* Si0.8Nb0.2O1.8N0.2/GaN insulator-semiconductor interface: r²SCAN (remark: a learned potential made the glass) gate insulator density ρ_ins 2.667 g/cc, ε_∞ of the gate dielectric 2.670